First-principles data

At the r²SCAN level, Y8Pt3Se4S (space group R-3m) shows an electronic density of states N(E_F) with SO coupling of 0.58 per eV per atom.
At the DD-PBE0 level, half-Heusler HfRhSb shows a calculated band gap E_g of 1.41 eV.
At the r²SCAN level, ZrAs (space group R3m) shows a zirconium 4d occupation number per atom of 3.1, a barycentre of the filled part of the Zr 4d band referenced to the Fermi energy of -3.00 eV, an arsenic 4s occupation number per atom of 1.5, a barycentre of the filled part of the As 4s band referenced to the Fermi energy of -11.69 eV, an arsenic 4p occupation number per atom of 3.8 and a barycentre of the filled part of the As 4p band referenced to the Fermi energy of -3.75 eV.
According to r²SCAN, CrHfN2 (space group #166) has a L* (CIELAB colour) of 59, a redness (a*) of -11, a b* of 7 and a chroma in the CIE L*a*b* colour space of 13.
According to GFN1-xTB (tight binding), GaAl3P3N (space group #38) has a frequency of the lowest Γ-point optical mode (negative values denote imaginary frequencies) of 79.50 1/cm.
At the HSE level, a Ti_i center in 4H-silicon carbide shows a zero-phonon energy for hole capture at a centre of charge +1 of 1.89 eV, a relaxation energy E_rel (hole capture, initial charge +1) of 0.33 eV, a mean phonon energy E_ph for capture of a hole by the +1 charge state of 92 meV, a lower-bound estimate of the Huang–Rhys parameter S for hole trapping in charge state +1 of 3.6, a classical activation energy for non-radiative capture of a hole by the defect with charge +1 of 1.84 eV and a luminescence peak if a centre of charge +1 captures a hole radiatively of 1.56 eV.
According to r²SCAN, BaGaF5 (space group P212121) has a root-mean-square displacement of fluorine atoms along a at 298 K of 0.123 Å, an RMS atomic displacement (F, b axis, 298 K) of 0.120 Å and an rms displacement of F along c at 298 K of 0.113 Å.
According to r²SCAN, Ta7Fe6B8 (space group #175) has a Fermi-level DOS projected onto Ta 5d orbitals (per eV per Ta atom) of 0.28, a Fermi-level DOS projected onto Fe 3d orbitals (per eV per Fe atom) of 0.41 and a Fermi-level DOS projected onto B 2p orbitals (per eV per B atom) of 0.062.